cubic rubidium ferrite [Fd-3m, cubic] / r²SCAN / total magnetic moment per formula unit: 0.00 μB
monoclinic Gd6C3Cl5 [C2/m, monoclinic] / r²SCAN (remark: the magnetic order is undecided) / net moment: 0.00 μB/formula unit
tetragonal FeHfSbO6 [P42nm, tetragonal] / r²SCAN+U / total magnetic moment: 0.00 μB/formula unit
Cs4Li4Cu2Ga2Se5S3 [C2] / r²SCAN / magnetic moment: 0.00 μB per formula unit
tetragonal BeV2O6 [P43212, tetragonal] / r²SCAN / total spin moment per formula unit: 0.00 μB
trigonal TiW2NbCo8 [P3m1, trigonal] / PBE (remark: doubtful; another spin order may be lower) / net magnetic moment: 0.72 μB per formula unit
tetragonal Cs4PtAu2 [I-42d, tetragonal] / r²SCAN / total spin moment: 0.00 μB per formula unit
Th4CuAl7 [P-6m2] / r²SCAN / magnetic moment: 0.00 μB per formula unit
ZrRh2Cu [P4/mmm] / r²SCAN+rVV10 / total magnetic moment: 0.00 μB per formula unit
orthorhombic indium oxyhydroxide [Pmn21, orthorhombic] / r²SCAN / net moment per formula unit: 0.00 μB
triclinic GdZrO4 [P-1, triclinic] / r²SCAN (remark: the magnetic order is undecided) / total magnetic moment: 1.17 μB per formula unit
FeZn3 [I4/mmm] / r²SCAN / net magnetic moment: 0.00 μB per formula unit
Tl2AgScF6 [P-4m2] / r²SCAN / total magnetic moment: 0.00 μB/formula unit
rhombohedral YFe3 [R-3m, rhombohedral] / r²SCAN / net magnetic moment: 6.5 μB per formula unit
tetragonal CrPt2Ga [P4/mmm, tetragonal] / AM05 / net moment per formula unit: 0.00 μB
PbCl2-type barium fluoride / r²SCAN / magnetic moment: 0.00 μB per formula unit